DFT results

At the DFT (r2SCAN) level, HfTiAu8Zn6 (space group Cmmm) shows a maximum first-shell bond length around gold of 3.381 Å.